{"compound": "K2CuBr3", "space_group": "Pnma", "method": "r2SCAN meta-GGA", "a [Å]": 12.63, "lattice parameter b [Å]": 4.310, "length of lattice vector c [Å]": 13.21}
{"compound": "K2MnBr5", "space_group": "I4mm", "method": "r2SCAN+U+rVV10", "effective mass of electrons [mₑ]": 1.60}